β-PbO2 [P42/mnm]
functional: HSE06
unit cell volume: 83.28 Å³
number of formula units Z: 2

AcGaN (actinium gallium nitride) [C2/m, No. 12]
functional: r2SCAN+rVV10
unit cell volume (12 atoms): 249.4 Å³

PrLuSe3 (praseodymium lutetium selenide) [Cmcm, No. 63]
functional: PBE
unit cell volume (20 atoms): 532.8 Å³

B2Cu2Hg3Se8Zn [C2, No. 5]
functional: r²SCAN
unit cell volume (32 atoms): 695.4 Å³

Hf3SnSe8 (hafnium tin selenide) [C2/m, No. 12]
functional: LDA
unit cell volume (Z = 2): 573.5 Å³
volume per atom: 23.90 Å³

MnNiRhSn [F-43m]
functional: PBE
unit cell volume: 237.9 Å³
number of formula units Z: 4
volume per atom: 14.87 Å³

Sc2SeTe2 [Cc, No. 9]
functional: PBEsol
unit cell volume (20 atoms): 544.8 Å³

NiMgGe (nickel magnesium germanide) [P4/nmm, No. 129]
functional: PBEsol
unit cell volume (Z = 2): 92.77 Å³

GeRh3Sb3Ti2 [P3m1, No. 156]
functional: PBEsol
unit cell volume (Z = 1): 169.7 Å³
volume per atom: 18.86 Å³

CaCd2In [P4/mmm]
functional: PBEsol
unit cell volume: 95.72 Å³
number of formula units Z: 1
volume per atom: 23.93 Å³

C2MgO4 [P21/c, No. 14]
functional: PBE
unit cell volume (Z = 2): 151.1 Å³

Ta3Mo4Cr intermetallic [P4/mmm, No. 123]
functional: r²SCAN
unit cell volume (8 atoms): 127.4 Å³

CNTiZr [P4mm, No. 99]
functional: SCAN
unit cell volume: 90.24 Å³
number of formula units Z: 2

KYbBr3 (potassium ytterbium bromide) [Pm-3m, No. 221]
functional: GAM
unit cell volume: 186.7 Å³
number of atoms in the cell: 5

As4GaIn4P [Imm2, No. 44]
functional: r2SCAN+SOC
unit cell volume: 534.0 Å³
number of formula units Z: 2

MgPdCuAu intermetallic [P4/nmm, No. 129]
functional: r²SCAN
unit cell volume: 120.4 Å³
number of atoms in the cell: 8
volume per atom: 15.05 Å³